Computed values

Q: What does r2SCAN+rVV10 give for monoclinic SiS2 in P21/c?
A: The unit cell volume (12 atoms) is 273.7 Å³.

Q: What does r2SCAN+rVV10 give for orthorhombic GaB2As2Sb in Imm2?
A: The cell volume is 212.8 Å³, the number of atoms in the cell is 12 and the volume per atom is 17.73 Å³.

Task: estimate the DFT-r2SCAN result for orthorhombic EuP6N12H4 in Fmm2.
Answer: cell volume (92 atoms) 981.6 Å³ and volume per atom 10.67 Å³

Task: estimate the PET-MAD-S 1.6 (machine-learned potential) result for φ-AgIn2 in I4/mcm.
Answer: unit cell volume 270.2 Å³, number of formula units Z 4 and volume per atom 22.52 Å³

Q: What does optB88-vdW give for wurtzite ZnS in P63mc?
A: The cell volume (Z = 2) is 81.98 Å³.

Task: estimate the DFT-PBEsol result for orthorhombic Hf2ZnN in Cmcm.
Answer: cell volume 234.9 Å³, number of atoms in the cell 16 and volume per atom 14.68 Å³

Task: estimate the DFT-PBEsol result for trigonal Hf3Si2N in P-3m1.
Answer: cell volume (Z = 1) 95.03 Å³ and volume per atom 15.84 Å³

Task: estimate the DFT-PBEsol result for trigonal TaWN in P3m1.
Answer: unit cell volume 37.89 Å³, number of atoms in the cell 3 and volume per atom 12.63 Å³

Q: What does DFT (LDA) give for MoTiN2 in P-6m2?
A: The cell volume is 37.40 Å³ and the number of formula units Z is 1.

Task: estimate the DFT-PBE result for rhombohedral ScBiO3 in R3c.
Answer: unit-cell volume (hexagonal axes) 422.7 Å³ and number of formula units Z 6

Q: What does DFT-r2SCAN give for orthorhombic SnGe2SiO8 in Immm?
A: The unit-cell volume is 232.1 Å³ and the number of formula units Z is 2.

Task: estimate the DFT-r2SCAN result for hexagonal Re2IrB6 in P-62m.
Answer: volume of the unit cell 164.0 Å³, number of formula units Z 2 and volume per atom 9.110 Å³

Q: What does PBE+D3(BJ) give for ZrSn4S10 in P-3m1?
A: The cell volume V (15 atoms) is 335.4 Å³.

Task: estimate the DFT-r2SCAN result for cubic ThRhSb in F-43m.
Answer: unit-cell volume (Z = 4) 301.2 Å³

Task: estimate the SevenNet-0 (machine-learned potential) result for hexagonal Zr3N in P6322.
Answer: cell volume V (8 atoms) 146.8 Å³ and volume per atom 18.35 Å³

Q: What does DFT-PBEsol give for YCuOS in P-6m2?
A: The unit cell volume (Z = 1) is 82.42 Å³.

Task: estimate the DFT-r2SCAN result for orthorhombic TaSn2 in Fddd.
Answer: unit cell volume 1073 Å³, number of formula units Z 16 and volume per atom 22.36 Å³

Q: What does DFT-PBEsol give for Sr2NbSnO6 in P4/mmm?
A: The unit-cell volume is 133.8 Å³ and the number of atoms in the cell is 10.

Task: estimate the DFT-PBEsol result for tetragonal ordered Sr2Zn0.5Mg0.5 in P4/mmm.
Answer: cell volume 227.5 Å³, number of atoms in the cell 6 and volume per atom 37.92 Å³

Task: estimate the DFT-r2SCAN result for monoclinic Au4N3F3 in C2.
Answer: unit cell volume (Z = 2) 289.9 Å³

Q: What does DFT-r2SCAN give for tetragonal Cr2NiIr in P4/mmm?
A: The cell volume (Z = 1) is 50.28 Å³.

Task: estimate the SevenNet-0 (machine-learned potential) result for tetragonal Na3Au2I in P4/mmm.
Answer: cell volume 160.2 Å³ and number of formula units Z 1

Q: What does r2SCAN+rVV10 give for hexagonal AlTe in P63/mmc?
A: The conventional cell volume (Z = 4) is 250.8 Å³.

Task: estimate the DFT-HSE06 result for AgPdH3 in P63/mmc.
Answer: unit-cell volume (Z = 2) 99.51 Å³ and volume per atom 9.951 Å³